DFT results

According to PBEsol, TiZr2Pt (space group Ama2, no. 40) has a conventional cell volume (Z = 4) of 291.2 Å³.
At the rev-vdW-DF2 level, CdZn5STe2Se3 (space group Cm, no. 8) shows a volume of the unit cell of 618.3 Å³ and a number of formula units Z of 2.
At the PBEsol level, alpha-boron suboxide shows a volume of the unit cell (hexagonal axes) of 305.8 Å³ and a number of atoms in the cell of 42.
According to HSE06, BeMgO2 (space group I-42d, no. 122) has a conventional cell volume of 144.0 Å³ and a number of formula units Z of 4.
According to PET-MAD-S 1.6 (machine-learned potential), TiTaRe2 (space group Fm-3m) has a unit-cell volume of 251.8 Å³ and a number of atoms in the cell of 16.
At the PBE level, copper indium telluride (space group C2/m, no. 12) shows a cell volume of 201.9 Å³ and a number of formula units Z of 2.
At the r2SCAN level, Ba5O4 (space group I4/m, no. 87) shows a volume of the unit cell of 437.8 Å³, a number of atoms in the cell of 18 and a volume per atom of 24.32 Å³.
According to r2SCAN, Ag2CaGe (space group Fm-3m, no. 225) has a unit cell volume (Z = 4) of 316.8 Å³ and a volume per atom of 19.80 Å³.